Computed values

Task: estimate the MACE-MPA-0 (machine-learned potential) result for B2 ScAl.
Answer: unit cell volume 39.12 Å³ and number of formula units Z 1

Q: What does EAM (force field) give for B11 TiCu?
A: The unit cell volume is 59.39 Å³ and the number of atoms in the cell is 4.

Q: What does B3LYP give for double perovskite Sr2CaWO6 (space group P21/c)?
A: The unit cell volume (Z = 2) is 284.0 Å³.

Task: estimate the DFT-LDA result for Sn5MgO6 (space group P4mm).
Answer: cell volume V (12 atoms) 202.2 Å³

Q: What does DFT (PBE) give for cubic double perovskite Ba2FeMoO6?
A: The unit cell volume is 540.4 Å³ and the number of atoms in the cell is 40.

Task: estimate the DFT (r2SCAN) result for ScInSe3 (space group Fddd).
Answer: cell volume (Z = 16) 2048 Å³

Q: What does PET-MAD-S 1.6 (machine-learned potential) give for Zn6SSe5 (space group P3m1)?
A: The cell volume V (Z = 1) is 266.8 Å³.

Q: What does DFT (r2SCAN) give for NdNiGa (space group Pnma)?
A: The cell volume (Z = 4) is 226.8 Å³ and the volume per atom is 18.90 Å³.

Q: What does DFT (PBEsol) give for AuInCo4Se8 (space group F-43m)?
A: The conventional cell volume is 1065 Å³ and the number of atoms in the cell is 56.

Task: estimate the DFT (r2SCAN) result for VMo (space group Cmmm).
Answer: unit cell volume (Z = 2) 57.60 Å³

Task: estimate the DFT (r2SCAN) result for Y2ZrPd3Al3 (space group Amm2).
Answer: cell volume 344.5 Å³ and number of atoms in the cell 18

Q: What does EAM (force field) give for CoPt2Ni5 (space group Cmmm)?
A: The volume of the conventional unit cell (16 atoms) is 184.5 Å³ and the volume per atom is 11.53 Å³.

Q: What does r2SCAN+rVV10 give for MnOCl (space group P21/m)?
A: The unit cell volume (Z = 2) is 98.58 Å³.

Q: What does MACE-MPA-0 (machine-learned potential) give for NaBaPbReO6 (space group F-43m)?
A: The unit cell volume (40 atoms) is 580.2 Å³.

Q: What does DFT (PBEsol) give for Cd2GeSe4 (space group I-42m)?
A: The conventional cell volume is 386.4 Å³, the number of formula units Z is 2 and the volume per atom is 27.60 Å³.

Task: estimate the MACE-MPA-0+D3(BJ) (machine-learned potential) result for RuO4 (space group C2/c).
Answer: cell volume 310.0 Å³ and number of atoms in the cell 20